{"compound": "SnY6As2Se3", "space_group": "#12", "method": "r2SCAN+rVV10", "Y 4d partial density of states at the Fermi level per eV per Y atom": 0.47, "Sn 5s partial density of states at the Fermi level per eV per Sn atom": 0.003, "Sn 5p partial density of states at the Fermi level per eV per Sn atom": 0.21, "As 4s partial density of states at the Fermi level per eV per As atom": 0.003, "As 4p partial density of states at the Fermi level per eV per As atom": 0.064, "Se 4p partial density of states at the Fermi level per eV per Se atom": 0.065}
{"compound": "Zr2MnAg", "space_group": "P4/mmm", "system": "at 7.5 GPa", "method": "GGA-PBEsol", "atomic volume [A^3/atom]": 16.7}